Computed values

At the r²SCAN level, Pd1 Pt1 Y2 in P2$_1$/m, no. 11 shows a reflectance (450 nm) of 46 %, a reflectance (550 nm) of 47 %, a reflectance (633 nm) of 47 % and a reflectance (650 nm) of 46 %.